## La₃BiO₃ in C2/m
PBEsol results
lowest optical phonon at the zone centre (negative if imaginary): 44.83 cm⁻¹

## InGaAsP in P-4m2, +0.75% uniaxial strain along [001]
GFN1-xTB (tight binding) results
lowest optical phonon at the zone centre (negative if imaginary): 32.19 cm⁻¹

## Hf₃Te₂ in I4/mmm
vdW-DF2 results
lowest optical phonon at the zone centre (negative if imaginary): 51.32 cm⁻¹

## Ag₂HgGeS₂Te₂ in C2, [010] axis strained uniaxially by -3%
MACE-MPA-0 (machine-learned potential) results
lowest optical phonon at the zone centre (negative if imaginary): 23.97 cm⁻¹

## Mg2NiZn3 in R-3m
PBEsol results
lowest optical phonon at the zone centre (negative if imaginary): 92.27 cm⁻¹

## alpha-Pt₂Si, applied [110]–[001] shear of +1.8%
HSE06 results
lowest optical phonon at the zone centre (negative if imaginary): 140.2 cm⁻¹

## PbGeTe4 in I422, +1% biaxial strain in the (001) plane, other dimensions held
LDA results
lowest optical phonon at the zone centre (negative if imaginary): -95.03 cm⁻¹

## CsInTe₂ in I4̄m2
MACE-MPA-0 (machine-learned potential) results
lowest optical phonon at the zone centre (negative if imaginary): 46.17 cm⁻¹